Task: estimate the PET-OMAD-S (machine-learned potential) result for orthorhombic WMoPt2Al4 (Pmmm).
Answer: unit cell volume 117.2 Å³ and number of atoms in the cell 8

Q: What does r²SCAN+rVV10 give for triclinic Li2W4O8I3Br7 (P-1)?
A: The unit cell volume is 1101 Å³ and the number of formula units Z is 2.

Q: What does LDA give for monoclinic Al3GaP2As2 (Pm)?
A: The unit cell volume is 168.7 Å³ and the number of atoms in the cell is 8.

Task: estimate the r2SCAN result for orthorhombic Y2S2Se (Immm).
Answer: conventional cell volume (10 atoms) 276.3 Å³

Q: What does r²SCAN+rVV10 give for rhombohedral Ti2Mo2C3N (R-3m)?
A: The unit cell volume (hexagonal axes) is 240.5 Å³ and the number of formula units Z is 3.

Q: What does PBEsol give for rhombohedral magnesium germanium phosphide (R-3m)?
A: The unit-cell volume (hexagonal axes) is 210.1 Å³ and the number of atoms in the cell is 12.

Q: What does r²SCAN+rVV10 give for trigonal Hf4S2Se3Te3 (P3m1)?
A: The cell volume V is 318.6 Å³ and the number of atoms in the cell is 12.

Task: estimate the PET-OMat-S (machine-learned potential) result for tetragonal Fe2MnNi2 (I4mm).
Answer: conventional cell volume 113.1 Å³, number of formula units Z 2 and volume per atom 11.31 Å³

Q: What does r²SCAN+rVV10 give for rhombohedral GaAlSi2Se2 (R-3m)?
A: The volume of the unit cell (hexagonal axes) is 839.2 Å³, the number of atoms in the cell is 36 and the volume per atom is 23.31 Å³.

Task: estimate the r2SCAN result for rhombohedral MgHgS2 (R-3m).
Answer: cell volume (hexagonal axes) 289.0 Å³, number of formula units Z 3 and volume per atom 24.08 Å³

Task: estimate the PBE result for orthorhombic HfFeSb (Pmc21).
Answer: conventional cell volume (12 atoms) 214.8 Å³

Q: What does SevenNet-0 (machine-learned potential) give for LaIrGe3 (I4mm)?
A: The cell volume V (Z = 2) is 204.0 Å³.

Task: estimate the PBEsol result for tetragonal Sr2CuCoO6 (P4/mmm).
Answer: unit-cell volume 110.4 Å³, number of formula units Z 1 and volume per atom 11.04 Å³

Task: estimate the PBE result for tetragonal Sc2GaN3 (I4/mmm).
Answer: unit cell volume (12 atoms) 132.8 Å³

Task: estimate the r2SCAN result for monoclinic SrCu2As2 (C2/m).
Answer: unit cell volume (Z = 2) 187.7 Å³

Task: estimate the r2SCAN result for hexagonal molybdenum trisulphide (P63).
Answer: volume of the unit cell (8 atoms) 170.1 Å³